DFT results

Ru2Si3 in Pbcn by r2SCAN meta-GGA -> root-mean-square displacement of Ru along one axis at 0 K 0.029 Å, root-mean-square displacement of Si along one axis at 0 K 0.049 Å
Ti2Nb2C3 in #12 by r2SCAN meta-GGA -> root-mean-square displacement of Ti along one axis at 0 K 0.036 Å, root-mean-square displacement of Nb along one axis at 0 K 0.031 Å, root-mean-square displacement of C along one axis at 0 K 0.050 Å
SrIn2P2 in #194 by r²SCAN+rVV10 -> root-mean-square displacement of Sr along one axis at 0 K 0.043 Å, root-mean-square displacement of In along one axis at 0 K 0.040 Å, root-mean-square displacement of P along one axis at 0 K 0.050 Å
B11 ZrAg in P4/nmm by r2SCAN meta-GGA -> root-mean-square displacement of Zr along one axis at 0 K 0.037 Å, root-mean-square displacement of Ag along one axis at 0 K 0.040 Å
K2CaSi2O5(CO3) in P6322 by r2SCAN meta-GGA -> root-mean-square displacement of K along one axis at 0 K 0.059 Å, root-mean-square displacement of Ca along one axis at 0 K 0.048 Å, root-mean-square displacement of Si along one axis at 0 K 0.042 Å, root-mean-square displacement of C along one axis at 0 K 0.053 Å, root-mean-square displacement of O along one axis at 0 K 0.065 Å
doubly ordered perovskite NaHoNiWO6 by r²SCAN+U -> root-mean-square displacement of Na along one axis at 0 K 0.064 Å, root-mean-square displacement of Ho along one axis at 0 K 0.030 Å, root-mean-square displacement of Ni along one axis at 0 K 0.038 Å, root-mean-square displacement of W along one axis at 0 K 0.026 Å, root-mean-square displacement of O along one axis at 0 K 0.054 Å
Sr2HoNbO6 in #14 by r2SCAN meta-GGA -> root-mean-square displacement of Sr along one axis at 0 K 0.042 Å, root-mean-square displacement of Ho along one axis at 0 K 0.029 Å, root-mean-square displacement of Nb along one axis at 0 K 0.031 Å, root-mean-square displacement of O along one axis at 0 K 0.060 Å
SrPdIn in #62 by r2SCAN meta-GGA -> root-mean-square displacement of Sr along one axis at 0 K 0.045 Å, root-mean-square displacement of Pd along one axis at 0 K 0.044 Å, root-mean-square displacement of In along one axis at 0 K 0.041 Å
tin tetraborate in #31 by r2SCAN meta-GGA -> root-mean-square displacement of Sn along one axis at 0 K 0.039 Å, root-mean-square displacement of B along one axis at 0 K 0.049 Å, root-mean-square displacement of O along one axis at 0 K 0.049 Å
FeSc2VO6 in #1 by r²SCAN+U -> root-mean-square displacement of Fe along one axis at 0 K 0.042 Å, root-mean-square displacement of Sc along one axis at 0 K 0.042 Å, root-mean-square displacement of V along one axis at 0 K 0.038 Å, root-mean-square displacement of O along one axis at 0 K 0.054 Å
Pt2Te in #194 by r2SCAN meta-GGA -> root-mean-square displacement of Pt along one axis at 0 K 0.031 Å, root-mean-square displacement of Te along one axis at 0 K 0.035 Å
matlockite-type bismuth oxyiodide by r²SCAN+rVV10 -> root-mean-square displacement of Bi along one axis at 0 K 0.034 Å, root-mean-square displacement of O along one axis at 0 K 0.058 Å, root-mean-square displacement of I along one axis at 0 K 0.043 Å
double perovskite Cs2NaScF6 by r2SCAN meta-GGA -> root-mean-square displacement of Cs along one axis at 0 K 0.043 Å, root-mean-square displacement of Na along one axis at 0 K 0.068 Å, root-mean-square displacement of Sc along one axis at 0 K 0.044 Å, root-mean-square displacement of F along one axis at 0 K 0.069 Å
Ba3GdRe2O9 in #194 by r2SCAN meta-GGA -> root-mean-square displacement of Ba along one axis at 0 K 0.039 Å, root-mean-square displacement of Gd along one axis at 0 K 0.029 Å, root-mean-square displacement of Re along one axis at 0 K 0.026 Å, root-mean-square displacement of O along one axis at 0 K 0.064 Å
Ba3OSe2 in #15 by r²SCAN+rVV10 -> root-mean-square displacement of Ba along one axis at 0 K 0.044 Å, root-mean-square displacement of O along one axis at 0 K 0.064 Å, root-mean-square displacement of Se along one axis at 0 K 0.050 Å
lithium hexafluorophosphate in #148 by r2SCAN meta-GGA -> root-mean-square displacement of Li along one axis at 0 K 0.094 Å, root-mean-square displacement of P along one axis at 0 K 0.044 Å, root-mean-square displacement of F along one axis at 0 K 0.064 Å
cubic double perovskite Ba2ScTaO6 by r2SCAN meta-GGA -> root-mean-square displacement of Ba along one axis at 0 K 0.035 Å, root-mean-square displacement of Sc along one axis at 0 K 0.039 Å, root-mean-square displacement of Ta along one axis at 0 K 0.026 Å, root-mean-square displacement of O along one axis at 0 K 0.059 Å
tantalum tetrachloride in #12 by r²SCAN+rVV10 -> root-mean-square displacement of Ta along one axis at 0 K 0.035 Å, root-mean-square displacement of Cl along one axis at 0 K 0.058 Å
Rb2Zr3OF12 in R-3m by r2SCAN meta-GGA -> root-mean-square displacement of Rb along one axis at 0 K 0.053 Å, root-mean-square displacement of Zr along one axis at 0 K 0.033 Å, root-mean-square displacement of O along one axis at 0 K 0.053 Å, root-mean-square displacement of F along one axis at 0 K 0.062 Å
LiBeN in #14 by r2SCAN meta-GGA -> root-mean-square displacement of Li along one axis at 0 K 0.080 Å, root-mean-square displacement of Be along one axis at 0 K 0.060 Å, root-mean-square displacement of N along one axis at 0 K 0.054 Å
LiNdTiO4 in P4/nmm by r2SCAN meta-GGA -> root-mean-square displacement of Li along one axis at 0 K 0.084 Å, root-mean-square displacement of Nd along one axis at 0 K 0.032 Å, root-mean-square displacement of Ti along one axis at 0 K 0.037 Å, root-mean-square displacement of O along one axis at 0 K 0.058 Å
BaMoO3 in #20 by r²SCAN+U -> root-mean-square displacement of Ba along one axis at 0 K 0.043 Å, root-mean-square displacement of Mo along one axis at 0 K 0.033 Å, root-mean-square displacement of O along one axis at 0 K 0.060 Å
ordered BaTe0.8Se0.2 in #71 by r²SCAN+rVV10 -> root-mean-square displacement of Ba along one axis at 0 K 0.042 Å, root-mean-square displacement of Te along one axis at 0 K 0.042 Å, root-mean-square displacement of Se along one axis at 0 K 0.049 Å
Pd5AgP in #123 by r2SCAN meta-GGA -> root-mean-square displacement of Pd along one axis at 0 K 0.037 Å, root-mean-square displacement of Ag along one axis at 0 K 0.037 Å, root-mean-square displacement of P along one axis at 0 K 0.048 Å
Ba2CuGaS4 in P21/m by r2SCAN meta-GGA -> root-mean-square displacement of Ba along one axis at 0 K 0.042 Å, root-mean-square displacement of Cu along one axis at 0 K 0.055 Å, root-mean-square displacement of Ga along one axis at 0 K 0.043 Å, root-mean-square displacement of S along one axis at 0 K 0.057 Å
tetragonal magnesium cobalt hydride by r2SCAN meta-GGA -> root-mean-square displacement of Mg along one axis at 0 K 0.058 Å, root-mean-square displacement of Co along one axis at 0 K 0.040 Å, root-mean-square displacement of H along one axis at 0 K 0.143 Å
TiW7 in P4/mmm by r2SCAN meta-GGA -> root-mean-square displacement of Ti along one axis at 0 K 0.036 Å, root-mean-square displacement of W along one axis at 0 K 0.025 Å
CsAuSe3 in #15 by r²SCAN+rVV10 -> root-mean-square displacement of Cs along one axis at 0 K 0.055 Å, root-mean-square displacement of Au along one axis at 0 K 0.042 Å, root-mean-square displacement of Se along one axis at 0 K 0.051 Å
Cr4Al13Si4 in #216 by r2SCAN meta-GGA -> root-mean-square displacement of Cr along one axis at 0 K 0.036 Å, root-mean-square displacement of Al along one axis at 0 K 0.054 Å, root-mean-square displacement of Si along one axis at 0 K 0.047 Å
Ba3NbP3O in #62 by r²SCAN+rVV10 -> root-mean-square displacement of Ba along one axis at 0 K 0.041 Å, root-mean-square displacement of Nb along one axis at 0 K 0.037 Å, root-mean-square displacement of P along one axis at 0 K 0.056 Å, root-mean-square displacement of O along one axis at 0 K 0.059 Å
Sr3InCrO6 in #167 by r²SCAN+U -> root-mean-square displacement of Sr along one axis at 0 K 0.038 Å, root-mean-square displacement of In along one axis at 0 K 0.033 Å, root-mean-square displacement of Cr along one axis at 0 K 0.036 Å, root-mean-square displacement of O along one axis at 0 K 0.057 Å
BiZnInS4 in #74 by r2SCAN meta-GGA -> root-mean-square displacement of Bi along one axis at 0 K 0.037 Å, root-mean-square displacement of Zn along one axis at 0 K 0.050 Å, root-mean-square displacement of In along one axis at 0 K 0.043 Å, root-mean-square displacement of S along one axis at 0 K 0.053 Å